Computed values

| formula | space group | method | result |
|---|---|---|---|
| ThCr2Si2-type PuCo2Si2 | - | r2SCAN | unit cell volume (10 atoms) 146.6 Å³ |
| TaRuO4 | Cmmm | PBE | unit cell volume 138.4 Å³; number of atoms in the cell 12; volume per atom 11.53 Å³ |